{"formula": "RbLaO2", "sg": "R-3m", "xc": "DFT-r2SCAN", "energy above hull [meV/atom]": 0.0, "cohesive energy [eV/atom]": 5.42, "density [g/cm³]": 5.38}
{"formula": "MgB4", "sg": "Pnma", "xc": "DFT-r2SCAN", "band gap's slope at 300 K [meV/K]": -0.19, "band gap's zero point shift [meV]": -103, "band gap's shift at 300 K [meV]": -135, "band gap's change from 0 to 300 K [meV]": -32, "mean electronic permittivity": 10.50}
{"formula": "Al2SnS4", "sg": "Cccm", "xc": "DFT-r2SCAN", "mean Bader charge (Al) [e]": 2.35, "mean Bader charge (Sn) [e]": 1.20, "mean Bader charge (S) [e]": -1.47}
{"formula": "In2AlAs3", "sg": "Cmcm", "case": "on the lattice of In2AlSb3", "xc": "DFT-PBEsol", "mean distance to the nearest neighbour [Å]": 2.725, "mean distance from the As site to its first shell of neighbours [Å]": 3.020}
{"formula": "La2YAlC", "sg": "P4/mmm", "xc": "DFT-r2SCAN", "reflectance (450 nm) [%]": 46, "reflectance (550 nm) [%]": 53, "reflectance (633 nm) [%]": 51, "reflectance (650 nm) [%]": 50}
{"formula": "Sc4SnO8", "sg": "C2/m", "xc": "DFT-HSE06", "computed band gap [eV]": 5.50}
{"formula": "La2ZnO4", "sg": "Pnma", "xc": "DFT-r2SCAN", "bulk modulus [GPa]": 94}
{"formula": "Ti3Se4", "sg": "C2/m", "case": "uniaxial [001] strain of -0.75%", "xc": "DFT-PBEsol", "density of states within about 0.2 eV of the Fermi level [states/eV per atom]": 0.832, "spin polarisation near the Fermi level [%]": 18.01, "largest spin moment on one atom [μB]": 0.308, "energy relative to the unstrained cell [meV/atom]": 0.157, "uniaxial stress, positive in tension [GPa]": -0.376}
{"formula": "ordered Mg0.8Zn0.2S0.6Se0.4", "sg": "R3m", "case": "-0.5% biaxial strain parallel to (0001)", "xc": "DFT-r2SCAN", "energy relative to the unstrained cell [meV/atom]": 0.410, "mean in-plane stress, positive in tension [GPa]": -0.564}
{"formula": "Ag6SiO4(SeO4)", "sg": "I41/amd", "xc": "DFT-HSE06", "electronic permittivity": 4.33, "refractive index": 2.08, "birefringence": 0.018, "reflectance below the gap": 0.123, "electronic polarisability [Å³ per formula unit]": 28.1}
{"formula": "ordered HgSn0.5Si0.5As2", "sg": "I-4", "xc": "r2SCAN+rVV10", "rms displacement along one axis at 298 K (Hg) [Å]": 0.174, "rms displacement along one axis at 298 K (Sn) [Å]": 0.108, "rms displacement along one axis at 298 K (Si) [Å]": 0.100, "rms displacement along one axis at 298 K (As) [Å]": 0.117}
{"formula": "Mg2CdTeSe2", "sg": "Cmc21", "xc": "r2SCAN+rVV10 and r2SCAN", "electron Frohlich coupling": 0.621, "electron polaron binding [meV]": 19, "electron polaron mass [m_e]": 0.21, "hole Frohlich coupling": 1.45, "hole polaron binding [meV]": 45, "mean longitudinal polar phonon [meV]": 31}